ZnSnO3 (R3m, rhombohedral)
functional: HSE06
total spin moment: 0.00 μB/formula unit

HfTaRe (Imma, orthorhombic)
functional: r2SCAN
total spin moment: 0.00 μB/formula unit